Calculated properties

Li2AgF4 [I4/mmm] / DFT (r2SCAN) / unit cell volume (Z = 2): 163.8 Å³ / volume per atom: 11.70 Å³